Calculated properties

Task: estimate the PBEsol result for SrCaZnN2 (space group I4mm).
Answer: conventional cell volume 172.5 Å³ and number of formula units Z 2

Task: estimate the r2SCAN+D4 result for SeOBr<sub>2</sub> (space group P2<sub>1</sub>).
Answer: unit cell volume 227.9 Å³ and number of atoms in the cell 8

Q: What does r²SCAN give for Cr<sub>2</sub>Pd<sub>8</sub>Si (space group Immm)?
A: The unit cell volume (Z = 2) is 330.2 Å³.

Task: estimate the r²SCAN result for LiLuZnAs2 (space group P3m1).
Answer: unit cell volume (Z = 1) 97.35 Å³ and volume per atom 19.47 Å³

Q: What does MACE-MPA-0 (machine-learned potential) give for MnCuZn<sub>6</sub> (space group Fm-3m) (remark: not the ground state)?
A: The conventional cell volume (Z = 4) is 445.3 Å³ and the volume per atom is 13.91 Å³.

Q: What does PET-OMAD-S (machine-learned potential) give for SiGe (space group Pm)?
A: The cell volume V (8 atoms) is 169.9 Å³.

Q: What does r²SCAN give for Sr<sub>2</sub>AuO<sub>2</sub>Cl (space group R-3m)?
A: The cell volume V (hexagonal axes, 18 atoms) is 399.0 Å³ and the volume per atom is 22.17 Å³.

Task: estimate the r²SCAN result for TiIrCo<sub>4</sub> (space group F-43m) (remark: doubtful).
Answer: unit cell volume 290.7 Å³ and number of atoms in the cell 24

Task: estimate the r²SCAN result for SmCd<sub>3</sub> (space group Pm-3m).
Answer: volume of the unit cell (Z = 1) 98.36 Å³

Q: What does r²SCAN give for Mg<sub>3</sub>NiAl<sub>3</sub>Si<sub>2</sub> (space group P-62m)?
A: The volume of the unit cell (9 atoms) is 147.8 Å³ and the volume per atom is 16.42 Å³.

Q: What does PBEsol give for FeSnAs (space group Pmn2<sub>1</sub>)?
A: The unit cell volume is 104.1 Å³, the number of atoms in the cell is 6 and the volume per atom is 17.35 Å³.

Task: estimate the r2SCAN+SOC result for LiY<sub>2</sub>Ag (space group P4/mmm).
Answer: cell volume (4 atoms) 99.26 Å³

Task: estimate the r²SCAN result for B2 CuPd (space group Pm-3m).
Answer: volume of the unit cell 26.46 Å³, number of formula units Z 1 and volume per atom 13.23 Å³

Task: estimate the PET-OMAD-S (machine-learned potential) result for MgGeP<sub>2</sub>O<sub>8</sub> (space group C2/m).
Answer: volume of the conventional unit cell 253.4 Å³ and number of atoms in the cell 24

Q: What does r2SCAN+rVV10 give for Ba6MgSnO2 (space group Fm-3m)?
A: The conventional cell volume (40 atoms) is 1328 Å³.

Q: What does r²SCAN give for Ti3B4C (space group P63/mmc)?
A: The unit cell volume is 143.0 Å³, the number of formula units Z is 2 and the volume per atom is 8.940 Å³.